Simulation summary

With PET-OMat-S (machine-learned potential), we obtain for NbRu3Al2 (space group No. 65) a lowest ω_opt(Γ) (< 0 if imaginary) of 132.2 1/cm.

Calculations on rhombohedral MgPSe3(0001) covered by rhombohedral Ba3P2O8(0001) with r2SCAN+rVV10 yield a work of separation (WoS) of 0.24 J/m2, a minimum distance across the interface d_min of 3.45 Å and an interface dipole of -0.34 eV.

With r2SCAN+U, we obtain for the (001) surface of NiV2Te2O10 (space group P-1) (ending in O over O and V) a magnetization integrated within the sphere around each topmost Ni atom of 1.67 μB.

Calculations on AgInSn (space group No. 46) with DFT-r2SCAN yield a CIELAB lightness L* of 92, a CIELAB a* of 0.00, a CIELAB b* of 2 and a CIE 1976 a,b chroma of 2.